Formula  Space group  Functional  Result
YInGa2Cl6  R3  r2SCAN+rVV10  volume of the conventional unit cell (hexagonal axes, Z = 3) 855.6 Å³
trigonal Se  P3221  r2SCAN+D3  volume of the conventional unit cell (3 atoms) 81.33 Å³
KYSe2  R3m  PET-OMAD-S (machine-learned potential)  volume of the conventional unit cell (hexagonal axes, 12 atoms) 340.0 Å³
Tl4ScOsO4F4  Cmmm  r2SCAN+rVV10  volume of the conventional unit cell (28 atoms) 464.0 Å³
PbTiWO6  P21/c  DFT-r2SCAN  volume of the conventional unit cell (36 atoms) 448.2 Å³
Na2AgSbBr6  Fm-3m  SevenNet-l3i5 (machine-learned potential)  volume of the conventional unit cell 1400 Å³; number of atoms in the cell 40
CrSBr  Pmmn  rVV10  volume of the conventional unit cell (Z = 2) 135.2 Å³
Ga3P2As  Cc  DFT-PBEsol  volume of the conventional unit cell 501.4 Å³; number of formula units Z 4; volume per atom 20.89 Å³
TiP-type ZrAs  P63/mmc  rSCAN  volume of the conventional unit cell (8 atoms) 163.3 Å³
V2AsPO8  I-4  MACE-MPA-0 (machine-learned potential)  volume of the conventional unit cell (48 atoms) 878.5 Å³
KCaCu2Cl6  P-1  r2SCAN+U+rVV10  volume of the conventional unit cell 273.4 Å³; number of formula units Z 1
BaCaIr2N2  P-4m2  DFT-PBEsol  volume of the conventional unit cell 108.5 Å³; number of formula units Z 1
Cu2Se3  Immm  AM05  volume of the conventional unit cell 193.3 Å³; number of atoms in the cell 10
FeRh4ZnPb2  P4/mmm  MACE-MPA-0 (machine-learned potential)  volume of the conventional unit cell 129.4 Å³; number of formula units Z 1
Ag2TeO4  C2/c  DFT-r2SCAN  volume of the conventional unit cell (84 atoms) 1147 Å³
Cs3Rb2AuSb2  R-3m  PET-OMAD-S (machine-learned potential)  volume of the conventional unit cell (hexagonal axes) 989.8 Å³; number of formula units Z 3; volume per atom 41.24 Å³